DFT results

[r2SCAN meta-GGA] Hf2Co5B4 (Fmmm, no. 69): E_above_hull = 111 meV per atom, cohesion energy = 6.03 eV atom⁻¹, total DOS at the Fermi energy = 0.45 per eV per atom, γ_band = 11.8 mJ/(mol K²), crystal density = 10.2 g/cc, E_form (SOC) = -0.473 eV atom⁻¹